Simulation summary

MnMgLiK2O4 (space group No. 70) by r²SCAN+U => mass per unit volume 2.74 g/cm³, formation energy with respect to competing phases 147 meV atom⁻¹
LaCuZnAl2 (space group Imm2) by r²SCAN => worst-axis ρ_0λ 14.6 ×10⁻¹⁶ Ω m²
Pd3Hg4 (space group Immm) by WC => N(E) within ~0.4 eV of E_F 0.326 states/eV per atom
InGaO2 (space group Ima2) by r²SCAN => theoretical min. direct gap 1.16 eV
Cu2HgSiSe4 (space group I-42m), electrons by HSE06 with spin–orbit coupling => Seebeck coefficient at 300 K and a carrier concentration of 1e+18 cm⁻³ -222 μV K⁻¹, Seebeck coefficient at 300 K and a carrier concentration of 1e+19 cm⁻³ -77 μV K⁻¹, Seebeck coefficient at 300 K and a carrier concentration of 1e+20 cm⁻³ -38 μV K⁻¹
ZnAu4Y2Si3 (space group No. 115) by r²SCAN => shortest Au–Si bond length 2.38 Å, shortest Au–Zn bond length 2.55 Å, shortest Y–Si bond length 3.17 Å
SnRhS3 (space group No. 11) by r²SCAN+rVV10 => E_F-referenced center of mass of the occupied S 3p partial DOS -3.90 eV
AlIrNiMg (space group No. 216) by r²SCAN => theoretical band gap including spin-orbit coupling 0.00 eV
Ni3Nb2Si Laves phase by r²SCAN => modulus of rigidity 119 GPa, Young's modulus of elasticity 304 GPa, Poisson's ratio (μ) 0.27, mass per unit volume 8.35 g/cm³, bulk modulus (K) 223 GPa, elastic anisotropy (universal index) 0.01
Pd2Hf3Si3 (space group No. 63) by r²SCAN => PDOS(E_F) of hafnium 5d orbitals per eV per atom of Hf 0.59, PDOS(E_F) of palladium 4d orbitals per eV per atom of Pd 0.16, PDOS(E_F) of silicon 3p orbitals per eV per atom of Si 0.14
AuTl2SbBr6 (space group No. 1) by r²SCAN+rVV10 => average Bader volume of Tl 33.0 Å^3, average Bader volume of Au 26.2 Å^3, average Bader volume of Sb 20.6 Å^3, average Bader volume of Br 36.0 Å^3
Li7Co3Mn2O12 (space group C2/m) by r²SCAN+U => net magnetic moment μ 0.25 Bohr magnetons per atom
alpha-FeP4 (space group P21/c), Si on P's site, site 4e at 0.49 0.22 0.97 by r²SCAN with HSE06 band edges => zero-phonon line for electron capture in charge state 0 1.26 eV, Franck-Condon shift d_FC for capture of an electron by a center of charge 0 0.42 eV, mean phonon energy ħω for electron capture at q = 0 38 meV, lower bound on the Huang–Rhys factor S for electron capture in charge state 0 11.0, classical barrier height E_b for radiationless electron capture at defect charge 0 0.43 eV, free-to-bound emission peak (radiative electron capture, initial q = 0) 0.84 eV
IrRu5 (space group No. 189) by r²SCAN => electron-phonon resistivity at 300 K 8.6 uOhm cm
γ′-gallium monoselenide by r²SCAN with spin–orbit coupling => undoped Seebeck coefficient α at 900 K (scattering rate ∝ DOS) -465 μV K⁻¹
In6TeO12(0001) slab (space group No. 148) by r²SCAN => E_vac − E_VBM 7.16 eV